r2SCAN+rVV10 gives Sr<sub>5</sub>Nb<sub>3</sub>O<sub>12</sub>F in P6<sub>3</sub>/m a net moment of 0.00 μB/formula unit. r2SCAN+rVV10 predicts that Co<sub>2</sub>SbTe in P-6m2 has a net moment of 2.66 μB/formula unit. r²SCAN predicts that Ir<sub>2</sub>InB<sub>2</sub> in Cmmm has a total spin moment per formula unit of 0.00 μB. r²SCAN predicts that TiNb<sub>3</sub>Al<sub>8</sub> in P4mm has a magnetic moment of 0.15 μB/formula unit. PBEsol predicts that CsSc<sub>18</sub>C<sub>9</sub> in P-31m has a magnetic moment per formula unit of 0.00 μB. r2SCAN+rVV10 gives BeAlAsSe in Pmn2<sub>1</sub> a magnetic moment of 0.00 μB per formula unit. PBE+D3 predicts that scheelite lithium gadolinium fluoride (remark: in its own antiferromagnetic order) has a total spin moment of 0.00 μB/formula unit. r2SCAN+rVV10 gives BaB<sub>2</sub>N<sub>2</sub>F<sub>2</sub> in P-3 a magnetic moment of 0.00 μB/formula unit. HSE06 gives Ni<sub>7</sub>Cu<sub>3</sub> in C2/m a magnetic moment of 5.76 μB/formula unit. BEEF-vdW predicts that MnFePtCo in Imm2 has a total spin moment of 0.00 μB per formula unit. r2SCAN+rVV10 gives SnSi<sub>9</sub> in P-1 a net moment per formula unit of 0.00 μB. r²SCAN predicts that Ti<sub>7</sub>WN<sub>8</sub> in Fm-3m has a magnetic moment per formula unit of 0.00 μB. vdW-DF-cx predicts that 4Hc-tantalum diselenide in P6<sub>3</sub>mc has a magnetic moment of 0.00 μB/formula unit. optB88-vdW predicts that TiAl3O6 in R3 (remark: another spin order may be lower) has a total spin moment of 1.0 μB/formula unit. r²SCAN gives Ru<sub>3</sub>P<sub>2</sub> in P-3m1 a total spin moment of 0.00 μB/formula unit. r²SCAN gives MgMnW3N5 in P63mc a M<sub>tot</sub> of 0.00 μB per formula unit.